Pt2InSe3 (P-3m1, trigonal)
functional: vdW-DF3-opt2
volume of the unit cell (12 atoms): 258.1 Å³
volume per atom: 21.51 Å³

LiCN (Pnma, orthorhombic)
functional: DFT-r2SCAN
unit cell volume: 209.5 Å³
number of formula units Z: 4